According to r2SCAN meta-GGA, Y$_{7}$Au$_{3}$ (P6$_{3}$mc) has a hull distance of 41 meV per atom, an energy of cohesion of 4.51 eV per atom, a D(E$_{F}$) of 0.88 per eV per atom, a band value of the electronic specific heat coefficient of 20.8 mJ/(mol K²), a crystal density of 7.14 g/cm3 and a formation energy per atom including spin-orbit coupling of -0.634 eV per atom.
At the PBEsol+DMFT level, NbAl (P2$_{1}$/m) shows a Sommerfeld constant of 3.080 mJ/(mol K²).
According to PBEsol+DMFT, Pd$_{5}$Si (C2/m) has a Sommerfeld constant of 5.442 mJ/(mol K²).
According to PBEsol+DMFT, Ti3Co5Al2 (P4/mmm) has a Sommerfeld constant of 43.02 mJ/(mol K²).
According to PBEsol+DMFT, WMnRuAl (F-43m) has a Sommerfeld constant of 2.228 mJ/(mol K²).
At the r2SCAN+rVV10 level, Y$_{5}$Sb$_{2}$P (Pnma) shows a hull distance of 0.0 meV per atom, an energy of cohesion of 5.09 eV per atom, a D(E$_{F}$) of 0.52 per eV per atom, a band value of the electronic specific heat coefficient of 9.92 mJ/(mol K²), a crystal density of 5.71 g/cm3 and a formation energy per atom including spin-orbit coupling of -1.233 eV per atom.
At the r2SCAN meta-GGA level, FeInUS$_{3}$ (Cmcm) shows a hull distance of 93 meV per atom, an energy of cohesion of 4.62 eV per atom, a D(E$_{F}$) of 0.43 per eV per atom, a band value of the electronic specific heat coefficient of 6.06 mJ/(mol K²), a crystal density of 5.82 g/cm3 and a formation energy per atom including spin-orbit coupling of -1.054 eV per atom.
According to r2SCAN meta-GGA, FeCo$_{3}$ (I4/mmm) has a hull distance of 101 meV per atom, an energy of cohesion of 4.72 eV per atom, a D(E$_{F}$) of 0.58 per eV per atom, a band value of the electronic specific heat coefficient of 5.48 mJ/(mol K²) and a crystal density of 8.74 g/cm3.
At the a learned potential, harmonic, at constant volume, on a structure that the potential relaxed and DFT didn't level, Sc$_{2}$(CN$_{2}$)$_{3}$ (R-3c) shows a lattice specific heat C$_{v}$ at 298 K (harmonic phonons, ML potential) of 173 J/(mol K).
According to r2SCAN+U, NiV$_{2}$O$_{6}$ (P-1) has a vibrational entropy at 50 K of 5.4 J/(mol K), a vibrational entropy at 100 K of 29.7 J/(mol K), a vibrational entropy at 200 K of 93.6 J/(mol K), a vibrational entropy at 298 K of 151.2 J/(mol K), a vibrational entropy at 600 K of 279.9 J/(mol K) and a vibrational entropy at 1000 K of 387.9 J/(mol K).
According to r2SCAN meta-GGA, ScFe$_{6}$Sn$_{4}$Ge$_{2}$ (P6/mmm) has a hull distance of 39 meV per atom, an energy of cohesion of 4.19 eV per atom, a D(E$_{F}$) of 0.40 per eV per atom, a band value of the electronic specific heat coefficient of 12.2 mJ/(mol K²), a crystal density of 8.04 g/cm3 and a formation energy per atom including spin-orbit coupling of -0.128 eV per atom.
At the DFT (PBEsol) level, LaZr$_{3}$N$_{4}$ (Pm-3m) shows a softest optical mode frequency at q = 0 (negative if unstable) of 91.63 1/cm, an average linear CTE at room temperature of 9.166 ppm/°C, an average Grüneisen parameter at room temperature of 2.260, an isobaric heat capacity at room temperature of 175.52 J/(mol K) and an absolute entropy at 298.15 K of 193.76 J/(mol K).
According to r2SCAN+rVV10, Ba$_{2}$GdInSe$_{5}$ (Cmc2$_{1}$) has a C$_{V}$ at 50 K of 105.3 J/(mol K), a C$_{V}$ at 100 K of 175.5 J/(mol K), a C$_{V}$ at 200 K of 209.7 J/(mol K), a C$_{V}$ at 298 K of 217.8 J/(mol K), a C$_{V}$ at 600 K of 223.2 J/(mol K) and a C$_{V}$ at 1000 K of 224.1 J/(mol K).
At the r2SCAN meta-GGA level, Y$_{3}$NiGa$_{5}$ (P-62m) shows a hull distance of 12 meV per atom, an energy of cohesion of 4.20 eV per atom, a D(E$_{F}$) of 0.25 per eV per atom, a band value of the electronic specific heat coefficient of 5.22 mJ/(mol K²) and a crystal density of 6.51 g/cm3.
At the r2SCAN meta-GGA level, Y$_{3}$Ga$_{2}$Al$_{3}$ (Cmcm) shows a hull distance of 54 meV per atom, an energy of cohesion of 4.21 eV per atom, a D(E$_{F}$) of 0.46 per eV per atom, a band value of the electronic specific heat coefficient of 8.64 mJ/(mol K²) and a crystal density of 4.69 g/cm3.
At the r2SCAN meta-GGA level, Hf$_{5}$Co$_{2}$In$_{4}$ (Pbam) shows a hull distance of 0.0 meV per atom, an energy of cohesion of 4.96 eV per atom, a D(E$_{F}$) of 0.21 per eV per atom, a band value of the electronic specific heat coefficient of 5.6 mJ/(mol K²), a crystal density of 11.56 g/cm3 and a formation energy per atom including spin-orbit coupling of -0.343 eV per atom.
According to r2SCAN meta-GGA, Fe$_{6}$GeB$_{2}$ (Immm) has a hull distance of 90 meV per atom, an energy of cohesion of 5.01 eV per atom, a D(E$_{F}$) of 0.56 per eV per atom, a band value of the electronic specific heat coefficient of 11.79 mJ/(mol K²) and a crystal density of 7.63 g/cm3.
At the a learned potential, harmonic, at constant volume, without any electrons' part, on a structure that the potential relaxed and DFT didn't level, Hf$_{2}$Sb$_{3}$Te (Cm) shows a lattice specific heat C$_{v}$ at 298 K (harmonic phonons, ML potential) of 144.6 J/(mol K).
According to r2SCAN meta-GGA, YRhSb (P-62m) has a hull distance of 50 meV per atom, an energy of cohesion of 5.10 eV per atom, a D(E$_{F}$) of 0.54 per eV per atom, a band value of the electronic specific heat coefficient of 3.81 mJ/(mol K²), a crystal density of 8.26 g/cm3 and a formation energy per atom including spin-orbit coupling of -1.062 eV per atom.
At the r2SCAN+rVV10 level, CuMnIn$_{2}$Te$_{4}$ (I-42m) shows a C$_{V}$ at 50 K of 103.2 J/(mol K), a C$_{V}$ at 100 K of 160.0 J/(mol K), a C$_{V}$ at 200 K of 188.0 J/(mol K), a C$_{V}$ at 298 K of 194.4 J/(mol K), a C$_{V}$ at 600 K of 198.4 J/(mol K) and a C$_{V}$ at 1000 K of 199.2 J/(mol K).
At the r2SCAN meta-GGA level, amorphous Fe44Co37Nb12Si7 (remark: a learned potential made the glass; some cells are partly ordered) shows a phonon entropy S$_{ph}$ (T = 300 K) of 3.54 k_B per atom and a zero-point energy per atom of 37.3 meV per atom.
At the r2SCAN meta-GGA level, WMo2MnB4 (Amm2) shows a hull distance of 24 meV per atom, an energy of cohesion of 6.36 eV per atom, a D(E$_{F}$) of 0.37 per eV per atom, a band value of the electronic specific heat coefficient of 6.96 mJ/(mol K²), a crystal density of 9.87 g/cm3 and a formation energy per atom including spin-orbit coupling of -0.452 eV per atom.
At the r2SCAN meta-GGA level, NaErO$_{2}$ (R-3m) shows a vibrational entropy at 50 K of 6.0 J/(mol K), a vibrational entropy at 100 K of 23.6 J/(mol K), a vibrational entropy at 200 K of 62.0 J/(mol K), a vibrational entropy at 298 K of 92.8 J/(mol K), a vibrational entropy at 600 K of 156.4 J/(mol K) and a vibrational entropy at 1000 K of 206.0 J/(mol K).
According to r2SCAN+U, Cu$_{2}$GaCrO$_{4}$ (P-3m1) has a C$_{V}$ at 50 K of 26.4 J/(mol K), a C$_{V}$ at 100 K of 61.6 J/(mol K), a C$_{V}$ at 200 K of 117.6 J/(mol K), a C$_{V}$ at 298 K of 150.4 J/(mol K), a C$_{V}$ at 600 K of 184.0 J/(mol K) and a C$_{V}$ at 1000 K of 193.6 J/(mol K).